First-principles data

[PBE] InPdZr (P-62c, #190): cell volume = 355.3 Å³, number of formula units Z = 6
[PET-OMat-S (machine-learned potential)] YCoC2 (Amm2): cell volume = 96.27 Å³, number of formula units Z = 2
[MACE-MPA-0 (machine-learned potential)] TlCoSi (P2_1/m, #11): cell volume (Z = 2) = 104.1 Å³
[PBEsol] WSrO4 (Cmc2_1, #36): cell volume = 320.4 Å³, number of formula units Z = 4
[MACE-MPA-0 (machine-learned potential)] V2CSn (Ama2, #40): cell volume (Z = 4) = 252.5 Å³
[r²SCAN] LiSiC2 (P-3m1, #164): cell volume = 121.4 Å³, number of atoms in the cell = 8
[SevenNet-0 (machine-learned potential)] K2Se3 (Cmc2_1, #36): cell volume (Z = 4) = 647.4 Å³
[SevenNet-l3i5 (machine-learned potential)] half-Heusler NiScSb: cell volume (Z = 4) = 228.5 Å³
[PBEsol] Cd2C3 (C2/m, #12): cell volume (Z = 2) = 147.1 Å³
[PBEsol] Al4Bi2AsSb (P-42m): cell volume = 230.4 Å³, number of formula units Z = 1
[r2SCAN+SOC] Ga2InTe2 (Cm, #8): cell volume = 268.6 Å³, number of atoms in the cell = 10
[r2SCAN+rVV10] Mn2TiS6 (C2/m, #12): cell volume = 341.7 Å³, number of formula units Z = 2